Simulation summary

Q: What does r2SCAN give for Cu5AuGe (space group Cmmm)?
A: The electrons per atom (filled shells, Ge 4p) is 3.3 and the band centre from the Fermi level (filled shells, Ge 4p) is -3.82 eV.

Q: What does r2SCAN give for HfVRhAl (space group F-43m)?
A: The electrons per atom (filled shells, Hf 5d) is 3.1, the band centre from the valence band top (filled shells, Hf 5d) is -2.70 eV, the electrons per atom (filled shells, V 3d) is 3.9, the band centre from the valence band top (filled shells, V 3d) is -1.76 eV, the electrons per atom (filled shells, Rh 4d) is 8.3 and the band centre from the valence band top (filled shells, Rh 4d) is -3.26 eV.

Q: What does r2SCAN+U give for NiCoCrO4 (space group P4122)?
A: The electrons per atom (filled shells, Ni 3d) is 8.2, the band centre from the valence band top (filled shells, Ni 3d) is -3.34 eV, the electrons per atom (filled shells, Co 3d) is 6.9, the band centre from the valence band top (filled shells, Co 3d) is -5.04 eV, the electrons per atom (filled shells, Cr 3d) is 4.1 and the band centre from the valence band top (filled shells, Cr 3d) is -2.67 eV.

Task: estimate the r2SCAN result for Ge(PO4)(OH) (space group P21/c).
Answer: electrons per atom (filled shells, Ge 4s) 0.6, band centre from the valence band top (filled shells, Ge 4s) -9.51 eV, electrons per atom (filled shells, Ge 4p) 1.0, band centre from the valence band top (filled shells, Ge 4p) -6.23 eV, electrons per atom (filled shells, H 1s) 0.3 and band centre from the valence band top (filled shells, H 1s) -6.28 eV

Task: estimate the r2SCAN result for La8RhIn3 (space group P63mc).
Answer: electrons per atom (filled shells, La 5d) 2.2, band centre from the Fermi level (filled shells, La 5d) -1.50 eV, electrons per atom (filled shells, La 4f) 0.1, band centre from the Fermi level (filled shells, La 4f) -1.24 eV, electrons per atom (filled shells, Rh 4d) 8.2 and band centre from the Fermi level (filled shells, Rh 4d) -2.81 eV

Q: What does r2SCAN+U give for TlCrMo2O8 (space group Pnma)?
A: The electrons per atom (filled shells, Mo 4d) is 3.4, the band centre from the valence band top (filled shells, Mo 4d) is -4.51 eV, the electrons per atom (filled shells, O 2p) is 4.8 and the band centre from the valence band top (filled shells, O 2p) is -2.92 eV.

Q: What does r2SCAN+U give for Mn2OF3 (space group Cmcm)?
A: The electrons per atom (filled shells, Mn 3d) is 5.0, the band centre from the valence band top (filled shells, Mn 3d) is -3.29 eV, the electrons per atom (filled shells, O 2p) is 5.1, the band centre from the valence band top (filled shells, O 2p) is -3.43 eV, the electrons per atom (filled shells, F 2p) is 5.7 and the band centre from the valence band top (filled shells, F 2p) is -5.40 eV.

Task: estimate the r2SCAN result for Y3MgNi (space group P21/m).
Answer: electrons per atom (filled shells, Y 4d) 2.2, band centre from the Fermi level (filled shells, Y 4d) -1.36 eV, electrons per atom (filled shells, Ni 3d) 8.9 and band centre from the Fermi level (filled shells, Ni 3d) -2.04 eV

Task: estimate the r2SCAN+U result for KTiVF6 (space group C2/c).
Answer: electrons per atom (filled shells, K 3p) 6.0, band centre from the valence band top (filled shells, K 3p) -13.59 eV, electrons per atom (filled shells, Ti 3d) 1.9, band centre from the valence band top (filled shells, Ti 3d) -4.11 eV, electrons per atom (filled shells, V 3d) 3.4 and band centre from the valence band top (filled shells, V 3d) -0.72 eV

Q: What does r2SCAN give for Nb4Ir5Ga (space group Pmmm)?
A: The electrons per atom (filled shells, Ga 4p) is 2.3 and the band centre from the Fermi level (filled shells, Ga 4p) is -4.47 eV.

Task: estimate the r2SCAN+rVV10 result for CeYbSe3 (space group Cmcm).
Answer: electrons per atom (filled shells, Ce 5d) 1.9, electrons per atom (filled shells, Ce 4f) 1.1, band centre from the Fermi level (filled shells, Ce 4f) -0.48 eV, electrons per atom (filled shells, Yb 5d) 1.9, electrons per atom (filled shells, Yb 4f) 13.4 and band centre from the Fermi level (filled shells, Yb 4f) -1.20 eV

Q: What does r2SCAN+rVV10 give for SrLaAgSeS2 (space group Cmcm)?
A: The electrons per atom (filled shells, Ag 4d) is 9.8, the band centre from the valence band top (filled shells, Ag 4d) is -3.74 eV, the electrons per atom (filled shells, La 5d) is 1.9, the electrons per atom (filled shells, La 4f) is 0.2, the band centre from the valence band top (filled shells, La 4f) is -1.18 eV and the electrons per atom (filled shells, Se 4p) is 5.0.

Q: What does r2SCAN give for YZr4N4 (space group I4/m)?
A: The electrons per atom (filled shells, Y 4d) is 2.0, the band centre from the Fermi level (filled shells, Y 4d) is -2.59 eV, the electrons per atom (filled shells, Zr 4d) is 2.5, the band centre from the Fermi level (filled shells, Zr 4d) is -3.51 eV, the electrons per atom (filled shells, N 2p) is 4.1 and the band centre from the Fermi level (filled shells, N 2p) is -5.04 eV.

Q: What does r2SCAN give for BaSc3(BO3)4 (space group R32)?
A: The electrons per atom (filled shells, O 2p) is 4.9 and the band centre from the Fermi level (filled shells, O 2p) is -2.65 eV.

Task: estimate the r2SCAN result for ZrRhZnAl (space group F-43m).
Answer: electrons per atom (filled shells, Al 3p) 2.7 and band centre from the Fermi level (filled shells, Al 3p) -3.10 eV

Q: What does r2SCAN give for Sc6BiSb3As2 (space group C2/m)?
A: The electrons per atom (filled shells, As 4p) is 4.1 and the band centre from the Fermi level (filled shells, As 4p) is -2.85 eV.